Computed values

At the PBE level, SrLu4Rh5 (P4/mmm) shows a volumetric mass density of 10.87 g/cc, an E_compound − E_competing phases of 23 meV/atom, a cohesive energy Ec of 5.46 eV atom⁻¹ and a N(EF) of 0.39 per eV per atom.